Computed values

At the r2SCAN with HSE06 band edges level, Cl incorporated on the O sublattice (Cl$_{\mathrm{O}}$) in B-Ta$_{2}$O$_{5}$ (space group C2/c, monoclinic) (Wyckoff 4e, x = 0, y = 0.1, z = 0.25) (remark: further charges may be stable) shows an emission width at 300 K (hole capture at charge 0) of 0.54 eV.